Simulation summary

Crystal & Space group & Method & Result \\
\hline
Ba1 Zn5 & Pnma, #62 & r²SCAN & field gradient Vzz (Ba) -8.31 ×10²¹ V/m²; field gradient's asymmetry (Ba) 0.55; quadrupole coupling size (Ba) 47.4 MHz; highest NQR line (Ba) 24.8 MHz \\
As1 Sb1 Sr4 & P4/mmm, #123 & r²SCAN+rVV10 & field gradient Vzz (Sr) -0.52 ×10²¹ V/m²; field gradient's asymmetry (Sr) 0.34; quadrupole coupling size (Sr) 3.83 MHz; highest NQR line (Sr) 0.632 MHz; field gradient Vzz (Sb) 0.21 ×10²¹ V/m²; field gradient's asymmetry (Sb) 0.00 \\
Cd1 Mg1 S2 & P3m1, #156 & r²SCAN & field gradient Vzz (Mg) 1.41 ×10²¹ V/m²; field gradient's asymmetry (Mg) 0.00; quadrupole coupling size (Mg) 6.81 MHz; highest NQR line (Mg) 2.04 MHz; field gradient Vzz (Cd) -10.1 ×10²¹ V/m²; field gradient's asymmetry (Cd) 0.00 \\
Ga2 La6 Ru1 & P-62m, #189 & r²SCAN & field gradient Vzz (Ru) -1.57 ×10²¹ V/m²; field gradient's asymmetry (Ru) 0.00; quadrupole coupling size (Ru) 17.5 MHz; highest NQR line (Ru) 5.24 MHz; field gradient Vzz (Ga) 0.59 ×10²¹ V/m²; field gradient's asymmetry (Ga) 0.00 \\